{"formula": "RuFeCoGa", "sg": "F-43m", "xc": "PBEsol", "formation energy [eV per atom]": -0.15}
{"formula": "V6O7F5", "sg": "Pm", "xc": "r2SCAN+U", "formation energy [eV per atom]": -2.76}
{"formula": "intermetallic MgMnPd2", "sg": "I4/mmm", "xc": "r²SCAN", "formation energy [eV per atom]": -0.60}
{"formula": "ordered Hg0.25Zn0.75O", "sg": "Pmn21", "xc": "r²SCAN", "formation energy [eV per atom]": -1.27}
{"formula": "SrMnCdP", "sg": "P4/nmm", "xc": "r²SCAN", "formation energy [eV per atom]": -0.62}
{"formula": "dicobalt silicide (Co2Si)", "sg": "Fm-3m", "observed": "Co2Si (Co2Si type, orthorhombic, Pnma): formation enthalpy -27.6 kcal/mol", "xc": "r²SCAN", "formation energy [eV per atom]": -0.04}
{"formula": "intermetallic CePt5", "sg": "P6/mmm", "xc": "r²SCAN", "formation energy [eV per atom]": -0.79}
{"formula": "Ba2CuAgC (barium copper silver carbide)", "sg": "P4/mmm", "xc": "SOGGA", "formation energy [eV per atom]": 0.19}
{"formula": "Mg2GeO4", "sg": "I-42d", "xc": "r2SCAN+D3(BJ)-ATM", "formation energy [eV per atom]": -2.52}
{"formula": "TaPdSi (tantalum palladium silicide)", "sg": "Pnma", "xc": "PBEsol", "formation energy [eV per atom]": -0.68}
{"formula": "copper dialuminide (CuAl2)", "sg": "Pnma", "observed": "CuAl2 (θ, I4/mcm): formation enthalpy -0.139 eV/atom", "xc": "r²SCAN", "formation energy [eV per atom]": -0.10}
{"formula": "intermetallic YRu4Sn6", "sg": "I-42m", "xc": "r²SCAN", "formation energy [eV per atom]": -0.33}